First-principles data

[DFT-r2SCAN] Y7CuS5 (space group Cmcm, orthorhombic): principal component of the electric field gradient at the copper site = -3.52 ×10²¹ V/m², asymmetry parameter of the electric field gradient at Cu = 0.19, absolute value of the nuclear quadrupole coupling constant of copper = 18.7 MHz, highest pure quadrupole resonance frequency of copper = 9.43 MHz
[DFT-r2SCAN] YFe4P12 (space group Im-3): principal component of the electric field gradient at the yttrium site = 0.00 ×10²¹ V/m², principal component of the electric field gradient at the iron site = 3.73 ×10²¹ V/m², asymmetry parameter of the electric field gradient at Fe = 0.00, principal component of the electric field gradient at the phosphorus site = -5.46 ×10²¹ V/m², asymmetry parameter of the electric field gradient at P = 0.67
[DFT-r2SCAN] Ca5SiO4(AsO4)2 (space group P212121): principal component of the electric field gradient at the silicon site = 1.10 ×10²¹ V/m², asymmetry parameter of the electric field gradient at Si = 0.97
[DFT-r2SCAN] TaZnAl4 (space group Pmmm, orthorhombic): principal component of the electric field gradient at the tantalum site = -22.2 ×10²¹ V/m², asymmetry parameter of the electric field gradient at Ta = 0.80, absolute value of the nuclear quadrupole coupling constant of tantalum = 1703 MHz, highest pure quadrupole resonance frequency of tantalum = 340 MHz, principal component of the electric field gradient at the zinc site = -5.05 ×10²¹ V/m², asymmetry parameter of the electric field gradient at Zn = 0.34
[DFT-r2SCAN] Ti2As (space group Pnma, orthorhombic): principal component of the electric field gradient at the arsenic site = 6.17 ×10²¹ V/m², asymmetry parameter of the electric field gradient at As = 0.30, absolute value of the nuclear quadrupole coupling constant of arsenic = 46.4 MHz, highest pure quadrupole resonance frequency of arsenic = 23.6 MHz
[DFT-r2SCAN] SmPdSb (space group P63/mmc, hexagonal): principal component of the electric field gradient at the palladium site = 10.5 ×10²¹ V/m², asymmetry parameter of the electric field gradient at Pd = 0.00, absolute value of the nuclear quadrupole coupling constant of palladium = 168 MHz, highest pure quadrupole resonance frequency of palladium = 50.4 MHz, principal component of the electric field gradient at the antimony site = -7.43 ×10²¹ V/m², asymmetry parameter of the electric field gradient at Sb = 0.00
[DFT-r2SCAN] Pd2Pt2Sn (space group C2/m, monoclinic): principal component of the electric field gradient at the palladium site = 3.77 ×10²¹ V/m², asymmetry parameter of the electric field gradient at Pd = 0.79, absolute value of the nuclear quadrupole coupling constant of palladium = 60.1 MHz, highest pure quadrupole resonance frequency of palladium = 16.5 MHz, principal component of the electric field gradient at the tin site = -3.05 ×10²¹ V/m², asymmetry parameter of the electric field gradient at Sn = 0.06
[r²SCAN+U] Sr3LaTi4O12 (space group Amm2, orthorhombic): principal component of the electric field gradient at the lanthanum site = -7.92 ×10²¹ V/m², asymmetry parameter of the electric field gradient at La = 0.24, absolute value of the nuclear quadrupole coupling constant of lanthanum = 39.4 MHz, highest pure quadrupole resonance frequency of lanthanum = 8.40 MHz
[DFT-r2SCAN] MgRh2Ir (space group Imm2, orthorhombic): principal component of the electric field gradient at the magnesium site = 1.54 ×10²¹ V/m², asymmetry parameter of the electric field gradient at Mg = 0.11, absolute value of the nuclear quadrupole coupling constant of magnesium = 7.40 MHz, highest pure quadrupole resonance frequency of magnesium = 2.22 MHz, principal component of the electric field gradient at the rhodium site = 2.12 ×10²¹ V/m²
[DFT-r2SCAN] CuInGeS4 (space group I-4, tetragonal): principal component of the electric field gradient at the sulfur site = -13.1 ×10²¹ V/m², asymmetry parameter of the electric field gradient at S = 0.82, absolute value of the nuclear quadrupole coupling constant of sulfur = 21.9 MHz, highest pure quadrupole resonance frequency of sulfur = 12.1 MHz
[r²SCAN+U] Ba2MgFe2B2P4O18 (space group P1, triclinic): principal component of the electric field gradient at the magnesium site = -2.26 ×10²¹ V/m², asymmetry parameter of the electric field gradient at Mg = 0.54, absolute value of the nuclear quadrupole coupling constant of magnesium = 10.9 MHz, highest pure quadrupole resonance frequency of magnesium = 3.11 MHz
[DFT-r2SCAN] La5Pt2As (space group I4/mcm, tetragonal): principal component of the electric field gradient at the arsenic site = -3.21 ×10²¹ V/m², asymmetry parameter of the electric field gradient at As = 0.00, absolute value of the nuclear quadrupole coupling constant of arsenic = 24.1 MHz, highest pure quadrupole resonance frequency of arsenic = 12.1 MHz
[r²SCAN+rVV10] Na2Cr2VTe6 (space group C2/m, monoclinic): principal component of the electric field gradient at the sodium site = -0.25 ×10²¹ V/m², asymmetry parameter of the electric field gradient at Na = 0.13, absolute value of the nuclear quadrupole coupling constant of sodium = 0.622 MHz, highest pure quadrupole resonance frequency of sodium = 0.312 MHz, principal component of the electric field gradient at the chromium site = -0.72 ×10²¹ V/m², asymmetry parameter of the electric field gradient at Cr = 0.35
[r²SCAN+rVV10] K2PbCdI6 (space group R3): principal component of the electric field gradient at the lead site = 1.98 ×10²¹ V/m², asymmetry parameter of the electric field gradient at Pb = 0.00, principal component of the electric field gradient at the cadmium site = 0.57 ×10²¹ V/m², asymmetry parameter of the electric field gradient at Cd = 0.00
[r²SCAN+rVV10] SrIn2As (space group Amm2, orthorhombic): principal component of the electric field gradient at the strontium site = 6.66 ×10²¹ V/m², asymmetry parameter of the electric field gradient at Sr = 0.26, absolute value of the nuclear quadrupole coupling constant of strontium = 49.1 MHz, highest pure quadrupole resonance frequency of strontium = 8.14 MHz, principal component of the electric field gradient at the arsenic site = 15.8 ×10²¹ V/m², asymmetry parameter of the electric field gradient at As = 0.81
[r²SCAN+U] Cs2TlUCl6 (space group Pmmn, orthorhombic): principal component of the electric field gradient at the cesium site = -3.01 ×10²¹ V/m², asymmetry parameter of the electric field gradient at Cs = 0.67, absolute value of the nuclear quadrupole coupling constant of cesium = 0.249 MHz, highest pure quadrupole resonance frequency of cesium = 0.051 MHz, principal component of the electric field gradient at the thallium site = 4.51 ×10²¹ V/m², asymmetry parameter of the electric field gradient at Tl = 0.80
[DFT-r2SCAN] CsLu2Cu3Se5 (space group Cmcm, orthorhombic): principal component of the electric field gradient at the cesium site = 8.45 ×10²¹ V/m², asymmetry parameter of the electric field gradient at Cs = 0.50, absolute value of the nuclear quadrupole coupling constant of cesium = 0.701 MHz, highest pure quadrupole resonance frequency of cesium = 0.146 MHz, principal component of the electric field gradient at the lutetium site = -5.94 ×10²¹ V/m², asymmetry parameter of the electric field gradient at Lu = 0.44
[DFT-r2SCAN] Ag8Te3Se (space group P1, triclinic): principal component of the electric field gradient at the selenium site = 5.45 ×10²¹ V/m², asymmetry parameter of the electric field gradient at Se = 0.81
[r²SCAN+U+rVV10] InSnVF6 (space group P1): principal component of the electric field gradient at the vanadium site = -8.53 ×10²¹ V/m², asymmetry parameter of the electric field gradient at V = 0.29, absolute value of the nuclear quadrupole coupling constant of vanadium = 10.7 MHz, highest pure quadrupole resonance frequency of vanadium = 2.28 MHz
[DFT-r2SCAN] Hf3NiGa2Al3 (space group P-62m, hexagonal): principal component of the electric field gradient at the hafnium site = -5.25 ×10²¹ V/m², asymmetry parameter of the electric field gradient at Hf = 0.22, absolute value of the nuclear quadrupole coupling constant of hafnium = 428 MHz, highest pure quadrupole resonance frequency of hafnium = 91.2 MHz, principal component of the electric field gradient at the nickel site = -1.87 ×10²¹ V/m², asymmetry parameter of the electric field gradient at Ni = 0.00
[DFT-r2SCAN] Sc2Zn2Ga (space group P4/mbm, tetragonal): principal component of the electric field gradient at the scandium site = -3.79 ×10²¹ V/m², asymmetry parameter of the electric field gradient at Sc = 0.22, absolute value of the nuclear quadrupole coupling constant of scandium = 20.2 MHz, highest pure quadrupole resonance frequency of scandium = 4.30 MHz, principal component of the electric field gradient at the zinc site = -5.19 ×10²¹ V/m², asymmetry parameter of the electric field gradient at Zn = 0.41
[DFT-r2SCAN] PaRu3Ga2 (space group P-3m1): principal component of the electric field gradient at the gallium site = -1.66 ×10²¹ V/m², asymmetry parameter of the electric field gradient at Ga = 0.00, absolute value of the nuclear quadrupole coupling constant of gallium = 6.85 MHz, highest pure quadrupole resonance frequency of gallium = 3.43 MHz
[r²SCAN+rVV10] NaFeS2 (space group C2/m, monoclinic): principal component of the electric field gradient at the sodium site = -0.82 ×10²¹ V/m², asymmetry parameter of the electric field gradient at Na = 0.21, absolute value of the nuclear quadrupole coupling constant of sodium = 2.07 MHz, highest pure quadrupole resonance frequency of sodium = 1.04 MHz, principal component of the electric field gradient at the iron site = -2.34 ×10²¹ V/m², asymmetry parameter of the electric field gradient at Fe = 0.34
[DFT-r2SCAN] Hf3Zr3MnBi2 (space group P-62m): principal component of the electric field gradient at the bismuth site = 1.70 ×10²¹ V/m², asymmetry parameter of the electric field gradient at Bi = 0.06, absolute value of the nuclear quadrupole coupling constant of bismuth = 17.4 MHz, highest pure quadrupole resonance frequency of bismuth = 2.89 MHz